First-principles data

compound & space group & functional & remark & result \\
\hline
MnMoO$_6$Te & P2$_1$2$_1$2, no. 18 & r2SCAN+U+rVV10 & - & magnetic moment 0.00 μB per formula unit \\
Mg$_4$Ni$_6$O$_{13}$ & Fmm2, no. 42 & DFT-r2SCAN & - & total magnetic moment 0.00 μB/formula unit \\
PtGaGe & F-43m & DFT-r2SCAN & - & magnetic moment 0.00 μB/formula unit \\
GdLi$_3$P$_2$ & P$\bar{3}$m1, no. 164 & DFT-r2SCAN & - & total magnetic moment per formula unit 0.00 μB \\
orthorhombic perovskite CaO$_3$Ti & - & r2SCAN+rVV10 & - & magnetic moment per formula unit 0.00 μB \\
Eu$_2$Mn$_9$Ru$_5$ & I$\bar{4}$2m, no. 121 & PBE+U & another spin order may be lower & total magnetic moment 8.94 μB/formula unit \\
CuInO$_8$W$_2$ & C2/c, no. 15 & HSEsol & - & magnetic moment per formula unit 0.00 μB \\
B$_4$HfTa & R$\bar{3}$m, no. 166 & DFT-r2SCAN & - & magnetic moment 0.00 μB per formula unit \\
ILa & P6$_3$/mmc, no. 194 & DFT-r2SCAN & - & magnetic moment per formula unit 0.00 μB \\
Ir$_3$Nb & Pm$\bar{3}$m, no. 221 & DFT-r2SCAN & - & net magnetic moment 0.00 μB/formula unit \\
O$_{12}$SW$_3$ & P1, no. 1 & HSE06+D3 & - & total spin moment 0.00 μB per formula unit \\
GaMnNi$_2$ & Fm$\bar{3}$m, no. 225 & DFT-HSE06 & - & total spin moment per formula unit 6.00 μB \\